First-principles data

Crystal	Space group	Method	Result
Y4As3F3	P2/m	SevenNet-0 (machine-learned potential)	unit cell volume 235.7 Å³; number of formula units Z 1
HfAu2	I4/mmm	r2SCAN+rVV10	unit cell volume 108.6 Å³; number of formula units Z 2; volume per atom 18.11 Å³
KAu11Ga20	P4/mmm	r2SCAN+rVV10	cell volume (Z = 1) 612.5 Å³
Mg2SnGeP4	I-4	DFT-PBEsol	unit cell volume 373.6 Å³; number of atoms in the cell 16; volume per atom 23.35 Å³
Sc3Mn2IrSn2Ge	Pm	DFT-r2SCAN	cell volume V (Z = 1) 172.2 Å³; volume per atom 19.14 Å³
SrIrAs	P213	DFT-r2SCAN	unit cell volume 279.8 Å³; number of atoms in the cell 12
Ni5Ag3	Cmmm	EAM (force field)	cell volume V (Z = 2) 220.4 Å³
HgZnTe2	P3m1	DFT-PBE	conventional cell volume 132.4 Å³; number of atoms in the cell 4